* Sn3Ir on amorphous SiO2: r²SCAN with HSE06 band edges (remark: a learned potential made the glass; doubtful) p-type Schottky barrier height 4.963 eV
* epitaxial BaₓSr₁₋ₓO (x = 0.75) in contact with Si(100), with 4 added O atoms: r²SCAN with HSE06 band edges (remark: this method failed its lab check) hole barrier height 0.80 eV, internal photoemission barrier 2.62 eV
* crystalline NbZrC₂/a-ZrO₂: r²SCAN with HSE06 band edges (remark: a learned potential made the glass; doubtful) p-type Schottky barrier height 3.766 eV
* Ni3Hf on amorphous SiO2: r²SCAN with HSE06 band edges (remark: a learned potential made the glass; doubtful) p-type Schottky barrier height 5.057 eV
* C2/m Ni3Sn4(20-1) on R-3m Bi2Se3(0001): r²SCAN+rVV10 with HSE06 band edges (remark: this method failed a lab check: a barrier's change between two metals on one substrate) p-type Schottky barrier height 1.14 eV
* a-Y₀.₇Si₀.₃O₁.₆₅ in contact with GaN: r²SCAN with hybrid band edges (remark: a learned potential made the glass) hole barrier height 1.127 eV
* ErZn₁₂/ZnO(101̄0) Schottky contact: r²SCAN with HSE06 band edges (remark: this method failed its lab check; 4f levels left out) p-type Schottky barrier height 2.65 eV
* crystalline BeCr on amorphous Al2O3 with 2 O/nm² between them: r²SCAN with HSE06 band edges (remark: a learned potential made the glass; doubtful) p-type Schottky barrier height 4.288 eV
* crystalline Ru₃Re/a-Al₂O₃, with 2 O/nm² at the interface: r²SCAN with HSE06 band edges (remark: a learned potential made the glass; doubtful) p-type Schottky barrier height 3.561 eV
* Er/ZnO(101̄0) Schottky contact: r²SCAN with HSE06 band edges (remark: this method failed its lab check; 4f levels left out) p-type Schottky barrier height 2.29 eV
* crystalline NbRh/a-HfO₂, with 7 O/nm² at the interface: r²SCAN with HSE06 band edges (remark: a learned potential made the glass; doubtful) p-type Schottky barrier height 3.446 eV
* crystalline Mo₃TaN₄/a-HfSiO₄, with 7 O/nm² at the interface: r²SCAN with HSE06 band edges (remark: a learned potential made the glass; doubtful) p-type Schottky barrier height 3.018 eV